DFT results

WTiSn2Se8 (C2/m) ((001) plane strained biaxially by +0.5%) was studied in DFT (PBEsol), where its energy relative to the unstrained cell equals 0.198 meV/atom and its mean in-plane stress, positive in tension equals 0.296 GPa.